chalcopyrite AlCuTe2 | a photodiode's simulation (drift-diffusion, with HSE06's gap and AMSET on r²SCAN's bands) | photodiode bandwidth 42.62 GHz | bandwidth-efficiency product 5.09 GHz | saturation current density 10335.6 A/cm² | quantum efficiency at 580 nm 12 %